perturbation theory (r2SCAN) gives chalcopyrite copper gallium sulfide (space group I-42d, no. 122) (temperature: 600, bands: hse06, carriers: electrons, doping: 19) an ε∞ (AMSET input) of 7.4.